Formula, Space group, Functional, Isochoric heat capacity (50 K) [J/(mol K)], Isochoric heat capacity (100 K) [J/(mol K)], Isochoric heat capacity (200 K) [J/(mol K)], Isochoric heat capacity (298 K) [J/(mol K)], Isochoric heat capacity (600 K) [J/(mol K)], Isochoric heat capacity (1000 K) [J/(mol K)], expt.
C4H4BrCsN2O3, "P2_1/c, #14", r2SCAN+rVV10, 66, 104, 146, 180, 260, 310, -
La2B4O9, P-1, r²SCAN, 26, 76, 158, 218, 312, 348, -
As, Cmce, r2SCAN+rVV10, 8.2, 15.9, 21.9, 23.5, 24.6, 24.8, As (R-3m): heat capacity 25 J/(mol K) (298 K)
Eu(OH)I, "C2/m, #12", r²SCAN, 36.0, 52.8, 70.8, 79.2, 88.0, 91.2, -
Lu, "P6_3/mmc, #194", r²SCAN, 15.4, 21.9, 24.1, 24.6, 24.9, 24.9, heat capacity 26.2 J/(mol K) (298 K)
CuAsTe3, "Cmc2_1, #36", r2SCAN+rVV10, 62.5, 100.0, 117.5, 121.5, 124.0, 124.5, -
KPuO2(CO3), P63/mmc, r²SCAN, 38.4, 80.0, 119.2, 140.0, 172.8, 188.0, -
gadolinite (Y2Be2FeSi2O10), -, r2SCAN+U, 24, 92, 204, 277, 371, 403, -
BeP2O6, "P2_1/c, #14", r²SCAN, 17.1, 44.1, 93.6, 128.7, 184.5, 207.9, -
EuTaO4, P2/c, r²SCAN, 19.8, 51.0, 93.0, 115.2, 138.6, 145.8, -
C2H8Li2N8O8, "C2/c, #15", r2SCAN+rVV10, 59, 148, 269, 353, 501, 585, -
SrRh2Ge2, "I4/mmm, #139", r²SCAN, 35.0, 79.5, 110.0, 117.5, 123.0, 124.0, -
ZnGa2GeN4, "I-42m, #121", r²SCAN, 16.0, 52.8, 105.6, 140.0, 180.0, 192.0, -
ZnIn2TeSe3, "P1, #1", r2SCAN+rVV10, 72.1, 126.7, 159.6, 167.3, 172.9, 173.6, -
CrVO3, "R-3, #148", r2SCAN+U, 4.0, 23.5, 66.0, 90.5, 114.5, 121.0, -
Fr2Ti2O5, "C2/m, #12", r2SCAN+U, 55.8, 99.0, 152.1, 179.1, 209.7, 218.7, -